At the PBEsol+DMFT level, orthorhombic Ir2Co3Ni3 (Pmm2) (1 + 1 superlattice) shows an electronic specific-heat coefficient γ of 104.00 mJ/(mol K²).
At the r²SCAN, harmonic level, epsilon1-Cu3Ge (Pmmn) shows an upper bound over lower bound of the lowest forbidden phonon frequency range (DFT-r2SCAN, 1 if there is none) of 1, a phonon zero-point energy computed with the r2SCAN functional of 27.1 meV atom⁻¹ and a vibrational contribution to the entropy at 298 K using the r²SCAN functional of 142.8 J/(mol K).
According to PBEsol+DMFT, monoclinic MnFe3Al2B4 (Cm) has an electronic specific-heat coefficient γ of 64.26 mJ/(mol K²).
According to r²SCAN, quasi-harmonic to first order, at constant pressure, with the electrons' part, if any, rhombohedral Si6BAs (R3m) has a heat capacity at constant pressure at 300 K (r2SCAN) of 156.0 J/(mol K).
According to r2SCAN meta-GGA, orthorhombic TaCo3Zn2 (Cmmm) has an energy above the convex hull of 43 meV atom⁻¹, a cohesion energy of 4.30 eV/atom, a density of states at the Fermi energy of 0.30 per eV per atom, a γ_bare of 4.26 mJ/(mol K²), a theoretical density of 10.78 g/cm^3 and a formation energy with SOC of -0.123 eV/atom.
According to PBEsol+DMFT, the (10-10) face of hexagonal Y3RhGa3Si2 (P-62m) (5.9 Å film) has an electronic specific-heat coefficient γ of 12.096 mJ/(mol K²).
At the r²SCAN+rVV10 level, orthorhombic Y10SiSb5 (Pmc21) shows an energy above the convex hull of 5 meV atom⁻¹, a cohesion energy of 4.96 eV/atom, a density of states at the Fermi energy of 0.68 per eV per atom, a γ_bare of 25.6 mJ/(mol K²), a theoretical density of 5.78 g/cm^3 and a formation energy with SOC of -1.070 eV/atom.
According to r2SCAN meta-GGA, orthorhombic NiRh3Ge (Cmcm) has an energy above the convex hull of 43 meV atom⁻¹, a cohesion energy of 5.21 eV/atom, a density of states at the Fermi energy of 0.61 per eV per atom, a γ_bare of 7.25 mJ/(mol K²) and a theoretical density of 11.12 g/cm^3.